First-principles data

Cd₃Al₂Si₃O₁₂ garnet
functional: r2SCAN shifted to the HSE06 gap
static refractive index n(0): 1.79
ε∞: 3.19
n(589 nm): 1.81
Abbe number: 61
photon energy at which the direct absorption coefficient reaches 1 μm⁻¹: 5.79 eV
calculated energy difference ΔE (absorption onset minus band gap): 0.83 eV
experiment: refractive index = 1.817 (at 589 nm)

cristobalite-type boron arsenate
functional: diffusion Monte Carlo on cohesion (with LDA's fixed nodes)
cohesive energy E_coh from diffusion quantum Monte Carlo: 5.29 eV atom⁻¹

Sc₃Co₂Pd (P4/mmm, No. 123)
functional: LDA
N(E) within ~0.2 eV of EF: 0.733 states/eV per atom
electron spin polarization in an energy window around EF: 1.20 %
max. atomic spin moment ms: 0.207 Bohr magnetons

PdAu₅Bi₄ (I4, No. 79)
functional: r2SCAN
elastic stiffness constant C16: 13.4 GPa

Pd10CoNi (I4/mmm)
functional: PBEsol+DMFT
max. long-lived d moment (PM state): 1.927 Bohr magnetons
largest instantaneous d-shell magnetic moment: 2.040 Bohr magnetons

NaLiPaSe₃ (P2₁/m, No. 11)
functional: HSE06
calculated minimum vertical gap between the valence and conduction bands: 2.09 eV

SmMoO₄Cl (C2/m, No. 12)
functional: r2SCAN
electron occupation of the 5d subshell per samarium atom: 1.1
occupied Sm 5d band center relative to the valence band maximum: -3.02 eV
electron occupation of the 4d subshell per molybdenum atom: 3.4
occupied Mo 4d band center relative to the valence band maximum: -4.47 eV
electron occupation of the 2p subshell per oxygen atom: 4.7
occupied O 2p band center relative to the valence band maximum: -2.78 eV

BaSrPt (C2/m, No. 12)
functional: r2SCAN+rVV10
density of electronic states at εF: 0.37 per eV per atom